| Formula | Symmetry | System | Functional | Remark | Result |
|---|---|---|---|---|---|
| PtCo3 | Pm-3m | on the lattice of PtCu3 | LDA | - | density of states N(E) averaged over approximately EF ± 0.2 eV 1.271 states/eV per atom; avg. Fermi velocity vF 3.183 10⁵ m/s; DOS spin polarization near EF -61.03 %; largest local magnetic moment (spin contribution) 1.720 μ_B |
| Hf₅W | P4/mmm, #123 | - | r2SCAN+SOC | - | density of states N(E) averaged over approximately EF ± 0.2 eV 1.416 states/eV per atom |
| CaAg6Ga2 | P4/mmm | - | r²SCAN | doubtful: the k-mesh, or the interpolation on it, may be too coarse | density of states N(E) averaged over approximately EF ± 0.2 eV 0.277 states/eV per atom |
| Ba₂InP₂ | Cmc2₁, #36 | - | GGA-PBEsol | doubtful | density of states N(E) averaged over approximately EF ± 0.2 eV 0.322 states/eV per atom |
| LaYAgZn | F-43m | - | mBEEF | - | density of states N(E) averaged over approximately EF ± 0.2 eV 0.717 states/eV per atom; avg. Fermi velocity vF 4.234 10⁵ m/s |
| Pt₈Cu | I4/mmm, #139 | - | AM05 | - | density of states N(E) averaged over approximately EF ± 0.2 eV 1.323 states/eV per atom |
| BaLaRu₂O₆ | P4/mmm, #123 | on the lattice of BaLaFe2O6 | LDA | - | density of states N(E) averaged over approximately EF ± 0.2 eV 0.800 states/eV per atom |
| TiRu₂Pt₂Al₃ | P4mm, #99 | - | r²SCAN | - | density of states N(E) averaged over approximately EF ± 0.2 eV 0.284 states/eV per atom |
| Hf₂NbN₂ | R-3m, #166 | - | WC | - | density of states N(E) averaged over approximately EF ± 0.2 eV 0.411 states/eV per atom |
| V₅Co | Cmmm, #65 | +0.75% biaxial strain in the (001) plane | GGA-PBEsol | - | density of states N(E) averaged over approximately EF ± 0.2 eV 0.936 states/eV per atom; E(ε) − E(0) 0.995 meV atom⁻¹; average in-plane stress (σxx + σyy)/2 (tensile > 0) 1.890 GPa |
| VNi₂Sn | Fm-3m, #225 | on the lattice of NbNi2Sn | GGA-PBEsol | - | density of states N(E) averaged over approximately EF ± 0.2 eV 1.356 states/eV per atom; avg. Fermi velocity vF 1.816 10⁵ m/s; DOS spin polarization near EF 47.57 %; largest local magnetic moment (spin contribution) 0.887 μ_B |
| Sr6N2OF3 | C2/m | (010) surface, 11.1 Å film | GGA-PBEsol | doubtful: the average over energy may be far from the value at the Fermi level itself, and can even change the other way | density of states N(E) averaged over approximately EF ± 0.2 eV 0.188 states/eV per atom |
| TaAuPtPd | I-4m2 | - | HSE | - | density of states N(E) averaged over approximately EF ± 0.2 eV 0.594 states/eV per atom; avg. Fermi velocity vF 3.305 10⁵ m/s |
| Ti₄CN₂ | I-4m2, #119 | - | HSE | - | density of states N(E) averaged over approximately EF ± 0.2 eV 0.512 states/eV per atom |
| Ba₄PtP | C2/c, #15 | (001) face, 12.7 Å film | r2SCAN+SOC | - | density of states N(E) averaged over approximately EF ± 0.2 eV 0.863 states/eV per atom |
| HfTiCN | P-6m2, #187 | - | revTPSS | - | density of states N(E) averaged over approximately EF ± 0.2 eV 0.332 states/eV per atom |
| Ta3Ga | Pmmn | - | r2SCAN+SOC | - | density of states N(E) averaged over approximately EF ± 0.2 eV 0.767 states/eV per atom |
| SbPSe | P4/nmm, #129 | - | LDA | - | density of states N(E) averaged over approximately EF ± 0.2 eV 0.449 states/eV per atom |
| CoCu₂Al₄ | C2/m, #12 | (110) face, 7.9 Å film | HISS | - | density of states N(E) averaged over approximately EF ± 0.2 eV 0.281 states/eV per atom |
| Sc₂IrPd | P4/mmm, #123 | - | optB88-vdW | - | density of states N(E) averaged over approximately EF ± 0.2 eV 0.546 states/eV per atom; avg. Fermi velocity vF 5.005 10⁵ m/s |
| YFeB | P4/nmm, #129 | +3% biaxial strain in the (001) plane | LDA | - | density of states N(E) averaged over approximately EF ± 0.2 eV 0.998 states/eV per atom; largest local magnetic moment (spin contribution) 0.000 μ_B; average in-plane stress (σxx + σyy)/2 (tensile > 0) 3.898 GPa |
| WNbC₂ | Amm2, #38 | - | MS-PBEl | - | density of states N(E) averaged over approximately EF ± 0.2 eV 0.602 states/eV per atom |
| Ge₃S₂Te₄ | P3m1, #156 | - | LDA | - | density of states N(E) averaged over approximately EF ± 0.2 eV 0.698 states/eV per atom |
| BaAgO2 | Cmcm | - | GGA-PBEsol | - | density of states N(E) averaged over approximately EF ± 0.2 eV 0.784 states/eV per atom |